First-principles data

| compound | space group | system | method | remark | result |
|---|---|---|---|---|---|
| film of tetragonal MoSi₂(110) on monoclinic In₆S₇(001) | - | - | r2SCAN+rVV10 with HSE06 band edges | this method failed a lab check: a barrier's change between two metals on one substrate | electron barrier 0.000258 eV; hole barrier 0.705 eV |
| Al₉Ir₃Ca₂ | Cmcm | Al–Ir antisite pair, charge: 0 | r²SCAN | - | energy to exchange two nearby atoms 1.81 eV |
| Rh₄NiMn₅ | P4/mmm | - | r²SCAN | - | states at the Fermi level per eV per atom of its element (Mn 3d) 0.45; states at the Fermi level per eV per atom of its element (Ni 3d) 0.16; states at the Fermi level per eV per atom of its element (Rh 4d) 0.79 |
| C₁₈H₁₀Se₂ | P2₁/c | - | GW (G0W0 from r2SCAN) | - | calculated smallest direct gap 3.821 eV |
| TaVC2 | R-3m | - | r²SCAN | - | rms displacement along one axis at 0 K (Ta) 0.026 Å; rms displacement along one axis at 0 K (V) 0.040 Å; rms displacement along one axis at 0 K (C) 0.049 Å |
| LaAuSb | P63/mmc | - | r2SCAN+rVV10 | - | states at Fermi level with spin-orbit coupling 0.04 per eV per atom |
| Nb₈Li₇O₂₄ | P1 | - | r²SCAN | - | elastic constant (C45) 2.7 GPa; elastic constant (C46) 0.3 GPa; elastic constant (C56) -4.1 GPa |
| EuLi₂SiO₄ | I4̄2m | - | r²SCAN | - | calculated band gap 1.11 eV |